First-principles data

Task: estimate the DFT-r2SCAN result for CaCu5-type NdIr5.
Answer: K_0 247 GPa

Q: What does DFT-HSE06 give for a Hf atom occupying a Mg lattice site in ordered Mg0.125Zn0.875Se (F-43m, cubic) (remark: further charges may be stable)?
A: The E(2+/1+) - E_VBM is 1.74 eV and the E_CBM - E(2+/1+) is 0.75 eV.

Q: What does r2SCAN with HSE06 band edges give for an Al atom occupying a Mg lattice site in SrLaMgTaO6 (Pc, monoclinic) (remark: further charges may be stable)?
A: The photoluminescence linewidth at 300 K for recombination of a valence-band hole with the defect in charge state 0 is 0.67 eV.

Task: estimate the r2SCAN with spin–orbit coupling result for negative charge carriers (e⁻) in CdGaSbS (R3m, rhombohedral) (remark: The undoped crystal's own electrons and holes change the coefficient by 10 μV/K or more up to 10¹⁸ per cm³ at 600 K and up to 10¹⁸ at 900 K, and the second set's often at heavier doping and lower temperature too. Those values hang on the gap, and on giving electrons and holes the same relaxation time. r2SCAN usually makes a gap too narrow. HSE06 gives these bands a gap of 0.68 eV).
Answer: peak thermoelectric power factor per relaxation time at 300 K 1.3 ×10¹⁰ W/(m K² s), peak thermoelectric power factor per relaxation time at 600 K 3.9 ×10¹⁰ W/(m K² s) and peak thermoelectric power factor per relaxation time at 900 K 8.2 ×10¹⁰ W/(m K² s)

Task: estimate the DFT-HSE06 result for C on O's site in amorphous Al2SiO5 (mean over sites) (remark: this method missed its lab check; a learned potential made the glass; HSE06 spreads holes too much in silica).
Answer: vertical level position in the gap measured from E_V, charge change -2 to -1 2.48 eV and vertical charge transition level below the CBM, charge -2 to -1 3.26 eV

Q: What does DFT-r2SCAN give for ScMgSi (I4/mmm, tetragonal)?
A: The per-atom electron population of the occupied Sc(3d) states is 1.9, the barycentre of the filled part of the Sc 3d band referenced to the Fermi energy is -1.66 eV, the per-atom electron population of the occupied Si(3p) states is 3.8 and the barycentre of the filled part of the Si 3p band referenced to the Fermi energy is -2.26 eV.

Task: estimate the DFT-r2SCAN result for Ti3Nb3Sb2 (R32, rhombohedral).
Answer: average net Bader charge per Ti atom 0.99 e, average net Bader charge per Nb atom -0.02 e and average net Bader charge per Sb atom -1.45 e

Task: estimate the DFT-r2SCAN result for Li6AsS5I (Cc, monoclinic).
Answer: As-site V_zz 0.56 ×10²¹ V/m², arsenic electric field gradient (EFG) asymmetry parameter 0.51, magnitude of the As quadrupole coupling constant 4.19 MHz, highest As NQR frequency 2.18 MHz, I-site V_zz 2.29 ×10²¹ V/m² and iodine electric field gradient (EFG) asymmetry parameter 0.78

Task: estimate the DFT-r2SCAN result for TaRu3 (P63/mmc, hexagonal).
Answer: Bader volume averaged over Ta sites 12.3 Å³ and Bader volume averaged over Ru sites 15.3 Å³

Q: What does DFT-r2SCAN give for SrAu2In2 (Pnma)?
A: The interband part of Im ε(ω) at a photon energy of 3 eV is 8.6 and the interband part of Im ε(ω) at a photon energy of 5 eV is 4.5.

Q: What does DFT-HSE06 give for Tl6AtBr5 (C2/m, monoclinic)?
A: The calculated E_g is 2.5 eV.

Q: What does DFT-r2SCAN give for the (211) face of skutterudite CeRu4P12 (top layer half a plane of P, then P and CeRu2, from the bulk band edges)?
A: The surface electron affinity χ is 4.0 eV.

Q: What does DFT-r2SCAN give for KSbClF3 (Pbca)?
A: The one-dimensional r.m.s. amplitude of vibration of potassium atoms at 298 K is 0.161 angstrom, the one-dimensional r.m.s. amplitude of vibration of antimony atoms at 298 K is 0.136 angstrom, the one-dimensional r.m.s. amplitude of vibration of chlorine atoms at 298 K is 0.165 angstrom and the one-dimensional r.m.s. amplitude of vibration of fluorine atoms at 298 K is 0.171 angstrom.

Task: estimate the r2SCAN+U result for V2O2(AsO4) (P212121).
Answer: spin splitting between the valence band edges 2.07 eV and spin splitting between the conduction band edges 1.20 eV

Q: What does HSE12 give for Co2Ga2Ge (P-3m1)?
A: The V/N is 13 Å^3/atom.

Q: What does DFT-r2SCAN give for ZnNi4O5 (C2/m, monoclinic)?
A: The rigidity modulus is 94 GPa and the modulus of elasticity in tension is 246 GPa.

Q: What does DFT-r2SCAN give for SrCrTeO6 (P312, trigonal)?
A: The rigidity modulus is 47 GPa and the modulus of elasticity in tension is 123 GPa.

Task: estimate the r2SCAN+rVV10 result for Al(100)/Ca2ZnN2(001).
Answer: closest atomic contact across the interface 1.86 angstrom and interface dipole 2.71 eV

Task: estimate the r2SCAN with spin–orbit coupling result for K2CaSi4O10 (P-1).
Answer: bandgap (r2SCAN, SOC included) 5.08 eV

Q: What does DFT-HSE06 give for C6H6O5S (P21/c, monoclinic)?
A: The calculated E_g is 3.9 eV.

Q: What does DFT-PBEsol give for La2Co17 (R-3m, rhombohedral)?
A: The transverse sound velocity v_t of the polycrystalline aggregate is 2.861 km s⁻¹ and the θ_D from the mean sound velocity is 409.9 K.

Task: estimate the DFT-HSE06 result for a F atom occupying a Te lattice site in ordered CdTe0.75Se0.25 (R3m, rhombohedral) (3a site at (0, 0, 0.94)).
Answer: E(1+/0) - E_VBM 1.18 eV and E_CBM - E(1+/0) 0.01 eV

Q: What does DFT-r2SCAN give for MoMnGaC (P63mc)?
A: The magnitude of the Mn quadrupole coupling constant is 3.85 MHz, the highest Mn NQR frequency is 1.15 MHz, the Ga-site V_zz is -11.3 ×10²¹ V/m², the gallium electric field gradient (EFG) asymmetry parameter is 0.00, the magnitude of the Ga quadrupole coupling constant is 46.6 MHz and the highest Ga NQR frequency is 23.3 MHz.

Q: What does r2SCAN+rVV10 shifted to the HSE06 gap give for Sr2Mg2Bi3 (C2/m)?
A: The refractive index extrapolated to infinite wavelength is 3.49, the high-frequency relative permittivity is 12.2, the real part of the complex refractive index at 589 nm is 3.83, the long-wavelength refractive-index anisotropy is 0.393, the Δn at 589 nm is 0.298 and the direct absorption onset at α = 1 μm⁻¹ is 0.84 eV.

Task: estimate the r2SCAN+rVV10 result for Fm-3m Pd(111) on P-3m1 Ba5Ta4O15(0001).
Answer: closest atomic contact across the interface 2.42 angstrom and interface dipole 2.99 eV

Q: What does r2SCAN with the gap of HSE06, with independent particles give for MgZn2Se3 (Cc, monoclinic)?
A: The thin-film extinction coefficient (k) at λ = 633 nm is 0.00 and the Re(ñ) of the film at 633 nm is 2.44.

Task: estimate the DFT-PBEsol result for Y2ZrO3 (I4/mmm, tetragonal).
Answer: softest optical mode frequency at q = 0 (negative if unstable) 121.7 cm⁻¹

Task: estimate the HSE06 with spin–orbit coupling result for holes in Ba2Lu2O5 (Ima2, orthorhombic).
Answer: Seebeck coefficient (1e+18 cm⁻³ doping, 300 K) 542 μV K⁻¹, Seebeck coefficient (1e+19 cm⁻³ doping, 300 K) 343 μV K⁻¹, Seebeck coefficient (1e+20 cm⁻³ doping, 300 K) 151 μV K⁻¹ and Seebeck coefficient (1e+21 cm⁻³ doping, 300 K) 53 μV K⁻¹

Task: estimate the r2SCAN+rVV10 result for the (010) face of LiGaBr4 (P21/c, monoclinic) (top layer 2 Br (out of GaBr3), then GaBr (out of GaBr3), Br, Li, Li, Br and GaBr3).
Answer: change in distance of the outermost Br atoms from the slab midplane on relaxation -0.05 angstrom

Task: estimate the DFT-r2SCAN result for LaY2Mg (P4/mmm).
Answer: per-atom electron population of the occupied La(5d) states 2.5, barycentre of the filled part of the La 5d band referenced to the Fermi energy -0.94 eV, per-atom electron population of the occupied La(4f) states 0.1, barycentre of the filled part of the La 4f band referenced to the Fermi energy -0.61 eV, per-atom electron population of the occupied Y(4d) states 2.1 and barycentre of the filled part of the Y 4d band referenced to the Fermi energy -1.00 eV

Task: estimate the DFT-r2SCAN result for FeSi-type RuSi.
Answer: Fröhlich-model mass m* of valence-band holes 1.8 m0 and Fröhlich effective mass for electrons 2.6 m0

Q: What does DFT-r2SCAN give for LaIrIn5 (P4/mmm, tetragonal)?
A: The unscreened Drude plasma energy is 4.73 eV, the lowest principal unscreened plasma frequency is 4.04 eV, the energy of the lowest-lying plasmon is 12.24 eV, the plasmonic quality factor −ε_1/ε_2 at 633 nm is 0.06, the solar absorptivity of the opaque material is 40 % and the T_vis of a 10 nm film is 21 %.